Calculated properties

[r2SCAN] tetragonal Sc4TaRh5 (#123): CIELAB lightness = 71, a* value = 7, b* = 13, CIELAB chroma C* = 15
[r2SCAN] tetragonal Li4MgPt2In (#115): D(EF) = 0.31 per eV per atom
[an estimate of Ce³⁺'s light (r2SCAN+U ΔSCF and a learned potential's force constants)] triclinic CaLa5Si12ON21 (#1): estimated ΔE_Stokes(Ce³⁺) = 0.38 eV, est. emission FWHM per band (Ce³⁺ doublet, 300 K) = 264 meV
[HSE06] Tl3Cd8In2Te5F11 (P-4m2), carriers: holes (remark: or more): largest principal hole effective mass (HSE06) = 50 m0